First-principles data

(11-20)-oriented Ag1 Ba2 Cu1 surface [R3m], film thickness 9.2 Å; AM05; E_vac − E_F: 1.65 eV
YBiCu2O2Se2 [P4mm]; r2SCAN shifted to the HSE06 gap; calculated excess of the optical onset over the energy gap: 0.06 eV; optical absorption edge at 10 μm⁻¹ (direct transitions only): 2.58 eV; direct absorption coefficient at 589 nm: 3.8 per μm; theoretical maximum power conversion efficiency of a 0.5 μm thick solar cell from direct absorption: 30.1 %